We ran r2SCAN meta-GGA on a neutral Zn vacancy in SrZn2InGa [I4mm] (25-atom cell, from the pure elements) and found that its energy of formation is 0.9 eV.
We ran DFT (PBEsol) on a neutral vacancy on the Ta sublattice ($\mathrm{V_{Ta}}$) (next to 3 Mo, 4 Si and 8 Ta) in MoTa$_{3}$Si$_{2}$ [Fmm2, #42] (36-atom supercell, elemental reference states) and found that its energy of formation is 3.4 eV.
We ran MS0 on neutral Se on the Pt site ($\mathrm{Se_{Pt}}$) (site 2 of 2) in Pt$_{3}$TiSe$_{8}$ [P-3m1, #164] (36-atom supercell, elemental reference states) (remark: doubtful: it includes the strain energy of another functional's geometry) and found that its energy of formation is 2.2 eV.
When a neutral vacancy on the Zn sublattice ($\mathrm{V_{Zn}}$) (site 1 of 4) in ordered Mg$_{0.125}$Zn$_{0.875}$O [C2, #5] (32-atom supercell, elemental reference states) is calculated with DFT (PBEsol), the energy of formation is 5.7 eV.
When a neutral Sr vacancy in Ba2SrIn [P4mm] (32-atom cell, from the pure elements) is calculated with DFT (PBEsol), the energy of formation is 1.6 eV.
When a neutral vacancy on the Si sublattice ($\mathrm{V_{Si}}$) in GaPt$_{2}$Si [P2$_{1}$/m, #11] (32-atom supercell, elemental reference states) is calculated with DFT (PBEsol), the energy of formation is 2.8 eV.
When a neutral vacancy on the O sublattice ($\mathrm{V_{O}}$) in InSb$_{2}$O$_{4}$Br [P4/mmm, #123] (32-atom supercell, elemental reference states) is calculated with TM (remark: doubtful: it includes the strain energy of another functional's geometry), the energy of formation is 4.3 eV.
We ran DFT (PBEsol) on neutral Co on the Ni site ($\mathrm{Co_{Ni}}$) (next to 8 Cu and 4 Ni) in Cu$_{4}$Ni$_{3}$Co [P-4m2, #115] (32-atom supercell, elemental reference states) and found that its energy of formation is 0.4 eV.
We ran DFT (PBEsol) on a neutral vacancy on the Au sublattice ($\mathrm{V_{Au}}$) in Ag$_{7}$Au [Fm-3m, #225] (32-atom simulation cell, Au-rich chemical potentials) and found that its energy of formation is 1.3 eV.
We ran r2SCAN meta-GGA on a neutral vacancy on the Y sublattice ($\mathrm{V_{Y}}$) in Cu$_{2}$Rh$_{3}$Y [P6/mmm, #191] (36-atom supercell, elemental reference states) and found that its energy of formation is 5.6 eV.
When a neutral vacancy on the Te sublattice ($\mathrm{V_{Te}}$) (site 1 of 6) in Cd$_{5}$Mg$_{2}$STe$_{6}$ [Cm, #8] (28-atom supercell, elemental reference states) is calculated with r2SCAN meta-GGA, the energy of formation is 3.0 eV.
When a neutral Sr vacancy in SrPt3Si2 [P63/mmc] (36-atom cell, from the pure elements) is calculated with r2SCAN meta-GGA, the energy of formation is 4.1 eV.
When neutral Rh on the vanadium site ($\mathrm{Rh_{V}}$) in PtRh$_{2}$V [Ama2, #40] (32-atom supercell, elemental reference states) is calculated with r2SCAN+SOC (remark: doubtful: it includes the strain energy of another functional's geometry), the energy of formation is 2.2 eV.
When neutral In on the P site ($\mathrm{In_{P}}$) (site 4 of 4) in Al$_{5}$InP$_{4}$Sb$_{2}$ [P3m1, #156] (48-atom supercell, elemental reference states) is calculated with r2SCAN meta-GGA, the energy of formation is 3.3 eV.
When a neutral Sr vacancy in Sr2LuNbO6 [P21/c] (40-atom cell, from the pure elements) is calculated with DFT (PBEsol), the energy of formation is 8.8 eV.
We ran r2SCAN meta-GGA on a neutral Zn-on-Mg antisite (site 1 of 2) in Mg4CdZnO6 [C2/m] (24-atom cell, from the pure elements) and found that its energy of formation is 2.9 eV.